Computed values

We ran DFT-HSE06 on ScAm2TaO7 (space group Imma) and found that its computed band gap is 2.49 eV.
We ran DFT-HSE06 on SrMg5Si3 (space group Cmcm) and found that its computed band gap is 0.00 eV.